At the r2SCAN hyperfine tensors level, the +1 charge state of ClV in 3C-SiC strained by (0, 0, +1)% with an isotopic composition of 3.32% carbon-13 and 0.5% silicon-29 shows a nuclear-spin memory qubits per defect center of 0.495.